Calculated properties

With PET-MAD-S 1.6 (machine-learned potential), we obtain for tetragonal Bi2PbTe4 (space group No. 119) a cell volume of 513.2 Å³ and a number of formula units Z of 2. With r2SCAN, we obtain for monoclinic Au5Cu2Pd4 (space group No. 12) a cell volume (22 atoms) of 349.8 Å³. Calculations on rock-salt InN (space group Fm-3m) with LAK yield a cell volume (Z = 4) of 103.9 Å³ and a volume per atom of 12.99 Å³. With PET-OMat-S (machine-learned potential), we obtain for monoclinic Pd6VTiSc4 (space group No. 12) a cell volume (24 atoms) of 417.6 Å³ and a volume per atom of 17.40 Å³. With r2SCAN+rVV10, we obtain for La4N2Se3 (space group Pnma) a cell volume (Z = 4) of 902.2 Å³ and a volume per atom of 25.06 Å³. With PBEsol, we obtain for rhombohedral NiCu2Ru5 (space group No. 166) a cell volume (hexagonal axes, Z = 3) of 304.1 Å³. Calculations on B1 AlSb with PET-MAD-S 1.6 (machine-learned potential) yield a cell volume of 187.9 Å³ and a number of atoms in the cell of 8. With PBEsol, we obtain for monoclinic BaTeF6 (space group No. 5) a cell volume (Z = 2) of 268.5 Å³ and a volume per atom of 16.78 Å³. Calculations on orthorhombic Ni5YP2 (space group No. 71) with r2SCAN yield a cell volume of 203.8 Å³ and a number of atoms in the cell of 16. Calculations on tetragonal GaIn5Sb6 (space group No. 115) with PBEsol yield a cell volume of 404.0 Å³ and a number of atoms in the cell of 12. Calculations on orthorhombic YZnMgSi2 (space group No. 47) with r2SCAN yield a cell volume (Z = 1) of 93.02 Å³. With B3LYP, we obtain for tetragonal Mo5Si3 (space group No. 140) a cell volume (Z = 4) of 465.0 Å³ and a volume per atom of 14.53 Å³.